First-principles data

Formula, Space group, Functional, "Electrons per atom (filled shells, K 3p)", "Band centre from the valence band top (filled shells, K 3p) [eV]", "Electrons per atom (filled shells, Au 5d)", "Band centre from the valence band top (filled shells, Au 5d) [eV]", "Electrons per atom (filled shells, Pu 6d)", "Band centre from the valence band top (filled shells, Pu 6d) [eV]"
K₂AuPuO₆, "I4/mmm, #139", r²SCAN+U, 6.0, -12.30, 8.6, -4.08, 1.7, -3.86